Crystal, Symmetry, Functional, Cell volume (4 atoms) [Å³], Volume per atom [Å³]
HfNi2Pt, P4/mmm, r2SCAN, 55.36, 13.84